Calculated properties

BEEF-vdW gives CrS (P63/mmc) (remark: not the ground state) a unit-cell volume (4 atoms) of 65.56 Å³.